Q: What does PBEsol give for shandite-type Pd3Tl2S2?
A: The line resistivity at 8 nm linewidth and 300 K (square cross-section) is 85.8 uOhm cm.

Q: What does r2SCAN linear response, Monte Carlo give for BaFe2OS2 (space group Pmmn) (transition: Néel)?
A: The T_N (linear response) is 342 K.

Task: estimate the PBEsol+DMFT at 600 K with a fixed double counting result for rhombohedral Co4Ni (space group R-3m) (double counting: fixed, kelvin: 600).
Answer: relative DMFT spectral weight of the magnetic ions at the poorer gap edge (taken as 0 for no gap or a gap set by a wide band) 0.0 % and average long-lived magnetic moment of the Co atoms from DMFT 1.2 Bohr magnetons

Experimentally, As (Cmce) has a band gap of 0.3 eV (orthorhombic, approximate, electrical gap, conductivity vs temperature).
Q: What does PBE+D3 give for arsenolamprite (As)?
A: The computed energy band gap is 0.00 eV.

Q: What does PBE give for the (211) surface of B2 ScPd?
A: The surface formation energy is 1.32 J/m².

Q: What does r2SCAN+U give for rhombohedral NiTcO3 (space group R3c)?
A: The mass per unit volume is 6.51 g/cm^3 and the energy relative to the most stable decomposition products is 33 meV/atom.

Q: What does r2SCAN give for tetragonal MgCdGeSe4 (space group I-4)?
A: The mass per unit volume is 4.66 g/cm^3, the energy relative to the most stable decomposition products is 35 meV/atom and the atomisation energy per atom is 3.14 eV per atom.

Q: What does r2SCAN give for tetragonal Zn4GaPS4 (space group I-4)?
A: The me* is 0.20 m0.

Task: estimate the HSEsol result for a neutral Zn monovacancy (V_Zn) (site 3 of 3) in trigonal MgCd2Zn3O6 (space group P3m1) (calculated in a cell of 36 atoms).
Answer: computed largest energy gap near the Fermi level 0.659 eV and computed E_LUMO − E_HOMO 0.000 eV

Task: estimate the r2SCAN result for B-phase VO2.
Answer: net magnetization 0.34 T and absolute DOS spin polarization at EF 100 %

Q: What does HSE06@PBE give for a neutral Mo-on-W antisite in a sheet of WMo2S6 (36-atom cell)?
A: The computed largest energy gap near the Fermi level is 2.355 eV and the computed E_LUMO − E_HOMO is 2.355 eV.

Q: What does the Bethe-Salpeter equation (on r2SCAN's bands) give for Cu2NbCl7 (space group P1)?
A: The Bethe-Salpeter binding energy Eb of the first singlet exciton is 0.249 eV, the splitting between the lowest singlet and the lowest bright exciton is 0.000 meV, the total oscillator strength of the lowest bright exciton is 0.69 per nm³ and the ΔEST is 80.2 meV.

Task: estimate the PBE+D3(BJ) result for a 2D sheet of MoSe2 (2L, θ = 180°, Se atop Se).
Answer: interlayer binding energy Eb of the two sheets 0.358 J/m²

Q: What does PET-OMat-S (machine-learned potential) give for cubic TiNiSi (space group F-43m)?
A: The vL (polycrystal) is 7.097 km/s, the transverse wave speed cT in a polycrystalline solid is 4.186 km/s and the Debye temperature from elastic constants is 566.8 K.

Q: What does PBEsol give for tetragonal CaSnAs (space group P4/nmm)?
A: The line resistivity at 8 nm linewidth and 300 K (square cross-section) is 45.8 uOhm cm.

Q: What does PBEsol give for CaCS3 (space group R-3c)?
A: The ΔEf is -0.61 eV per atom.